Computed values

| compound | symmetry | functional | second-order elastic constant C11 [GPa] | second-order elastic constant C12 [GPa] | second-order elastic constant C13 [GPa] | second-order elastic constant C33 [GPa] | second-order elastic constant C44 [GPa] |
|---|---|---|---|---|---|---|---|
| Sr2Zn2SnSi | P-6m2 | r²SCAN | 116 | 26.6 | 26.4 | 61.7 | 32.2 |